Simulation summary

formula & symmetry & case & functional & result \\
\hline
L12 Pd3Sn & Pm-3m & Ca substituting for Sn, 1 in 8 & r2SCAN & energy of substitution -0.06 eV \\
Be3Cd3SeTe5 & P3m1, trigonal & - & HSE06 & effective mass of electrons 0.18 m0 \\
Ti2Pt3 & C2/m & - & PBEsol & lowest zone-center optical phonon frequency (negative if imaginary) 100.6 1/cm \\
ZrNi15In4 & P4/mmm, tetragonal & - & r2SCAN & occupation n_5p per In atom 2.5; normalized first moment of the occupied In 5p projected density of states about EF -4.04 eV \\
MgRh3O6 & P2/m, monoclinic & - & r2SCAN & EFG tensor eigenvalue Vzz for Mg 3.22 ×10²¹ V/m²; η of the EFG at Mg 0.12; magnitude of the Mg quadrupole coupling constant 15.5 MHz; highest-frequency Mg NQR line 4.63 MHz \\
RaPb2Br6 & P-31m & - & r2SCAN+rVV10 shifted to the HSE06 gap & n(0) 1.97; electronic contribution to the dielectric constant 3.90; n at 589 nm 2.05; long-wavelength birefringence 0.015; refractive-index anisotropy at 589 nm 0.018; νd 18 \\
Na2HgO2 & I4/mmm, tetragonal & substitutional chlorine impurity at the oxygen site (ClO) & r2SCAN with HSE06 band edges & number of singly occupied orbitals in the +1 charge state 0.00; number of singly occupied orbitals in the 0 charge state 1; number of singly occupied orbitals in the -1 charge state 0.00 \\
CuCoAlO4 & P4122, tetragonal & - & r2SCAN+U & valence-band separation Ev1 − Ev2 within the VBM spin channel 0.00 eV \\
Sr2IrPt3Al4 & C222, orthorhombic & - & PBEsol & average DOS within approximately ±0.4 eV of the Fermi level 0.460 states/eV per atom \\
UO2(SeO3) & P21/m, monoclinic & hole transport & HSE06 + SOC & Seebeck coefficient at 900 K and a carrier concentration of 1e+18 cm⁻³ 779 μV K⁻¹; Seebeck coefficient at 900 K and a carrier concentration of 1e+19 cm⁻³ 581 μV K⁻¹; Seebeck coefficient at 900 K and a carrier concentration of 1e+20 cm⁻³ 383 μV K⁻¹; Seebeck coefficient at 900 K and a carrier concentration of 1e+21 cm⁻³ 191 μV K⁻¹ \\
Cs2ScInF6 & Fm-3m, cubic & - & G0W0 from r2SCAN, before the exciton & calculated Eg (G0W0, no excitonic correction) 6.80 eV \\
Pb8Cr7OsO32 & P1, triclinic & - & r2SCAN & atomic volume 14.8 A^3/atom \\
HfTaSb & I4/mmm, tetragonal & - & r2SCAN & CIE 1976 lightness 76; colour parameter a* -3; CIE 1976 b* coordinate 3; chroma in the CIE L*a*b* colour space 5 \\
La3B4 & Immm, orthorhombic & - & r2SCAN & partial DOS of La 5d states at EF per eV and La atom 0.83; partial DOS of La 4f states at EF per eV and La atom 0.10; partial DOS of B 2p states at EF per eV and B atom 0.16 \\
NaSr5Tl6 & Immm & (123) surface & r2SCAN & work function Φ 3.06 eV \\
Sc2TiPtN & P4/mmm, tetragonal & - & r2SCAN & unscreened plasma frequency 3.46 eV; Fermi velocity vF (rms) 3.78 ×10⁵ m/s; interconnect figure of merit ρλ 17.2 ×10⁻¹⁶ Ω m²; minimum plasma energy ħω_p 2.19 eV; maximum plasma frequency 5.12 eV; electrical resistivity times electron mean free path (ρ·λ) for transport along the best axis 8.35 ×10⁻¹⁶ Ω m² \\